First-principles data

Compound  Symmetry  System  Functional  Remark  Result
SrPuO2(SeO3)2  #2  -  DFT-r2SCAN  -  mh* (9° from c) 5.2 m_e; mh at 9° to the (100) plane normal 7.4 m_e; hole effective mass mh* at 17° from [010] 15 m_e
Ba4CaCu2Fe4F28  #5  -  r2SCAN+U  -  Psp 4.7 μC/cm2; upper-bound estimate of the polarization reversal barrier Eb 9.1 meV per atom; polar double-well depth (upper bound) 2.0 meV per atom; upper limit of the intrinsic coercive field 92.9 MV/cm; excess energy of the non-polar reference phase over the polar crystal 2.0 meV per atom
wurtzite GaAs  -  -  derived from G0W0 from HSE06  -  one-shot GW bandgap correction ΔEg on top of HSE06 0.29 eV
NbRh5In4(101) surface  #123  11.9 Å thick  vdW-DF3-opt2  -  electronic density of states near the Fermi level (within about 0.2 eV) 0.600 states/eV per atom
NbAuAl2  P4/mmm  -  DFT-r2SCAN  -  bulk elastic modulus 155 GPa
MgCdSi2P4  I-4  Cd vacancy  r2SCAN with HSE06 band edges  -  (-1/-2) defect level above the top of the valence band 0.96 eV; (-1/-2) defect level below the bottom of the conduction band 1.15 eV
P63/mmc Tm(0001) on P63mc GaN(0001)B, fit 4  -  -  r2SCAN+rVV10  this method failed a lab check: work of separation  separation work 4.11 J/m2
BeCdSn2As4  #82  point defect Al(Be), at the chemical potential limit most favorable to the defect  r2SCAN+rVV10 with HSE06 band edges  further charges may be stable  formation energy at the VBM for charge state +1 -0.34 eV; formation energy at the VBM for charge state 0 0.49 eV